crystal	space group	system	theory	remark	result
cristobalite-type BPO4	I-4	B vacancy	hybrid DFT (HSE06)	-	ε(2−/3−) − E_v 4.64 eV; E_c − ε(2−/3−) 4.88 eV
K2(OH)Br	P21/m	Ba on K's site, site 2e at 0.21 0.25 0.97	hybrid DFT (HSE06)	-	ε(+/0) − E_v 4.99 eV; E_c − ε(+/0) 0.18 eV
ordered CuGaSe0.5S1.5	C2, monoclinic	Cr_Cu	r²SCAN with HSE06 band edges	-	ε(+/0) − E_v 0.93 eV; E_c − ε(+/0) 1.01 eV
stannite Cu2BeSnS4	-	Al_Be	DD-RSH-CAM	further charges may be stable	ε(+/0) − E_v 1.51 eV; E_c − ε(+/0) 0.03 eV
CaB4S7	Pmn21, orthorhombic	Fe_Ca	hybrid DFT (HSE06)	-	ε(+/0) − E_v 0.01 eV; E_c − ε(+/0) 3.77 eV; ε(0/−) − E_v 2.76 eV; E_c − ε(0/−) 1.02 eV
Ba(OH)Br	Pnma, orthorhombic	Br_i	r²SCAN with HSE06 band edges	-	ε(+/0) − E_v 2.03 eV; E_c − ε(+/0) 3.72 eV; ε(0/−) − E_v 2.26 eV; E_c − ε(0/−) 3.49 eV
MgGeN2	Cm, monoclinic	v_Mg, site 2a at 0.25 0 0.75	hybrid DFT (HSE06)	further charges may be stable	ε(2+/0) − E_v 0.36 eV; E_c − ε(2+/0) 2.40 eV; ε(0/−) − E_v 0.68 eV; E_c − ε(0/−) 2.08 eV; ε(−/2−) − E_v 1.77 eV; E_c − ε(−/2−) 0.99 eV
clausthalite (PbSe)	-	v_Pb	hybrid DFT (HSE06)	-	ε(0/−) − E_v 0.00 eV; E_c − ε(0/−) 0.72 eV; ε(−/2−) − E_v 0.00 eV; E_c − ε(−/2−) 0.72 eV